crystal; symmetry; method; remark; total spin moment [μB/formula unit]
Al₄W₁₁; P-1; DFT (r2SCAN); -; 0.00
Al₂NiTb; Cmcm; hybrid DFT (HSE06); other calculations of this phase find no net moment; 6.34
DyCuOSe; P4/nmm; OFR2; not the ground state; 4.98
KVS2; R3m; SCAN; another spin order may be lower; 2.0